## TaVMn4Ga2 [I4/mmm]
PBEsol+SOC results
remark: doubtful
largest orbital moment on one atom, in size: 0.046 μB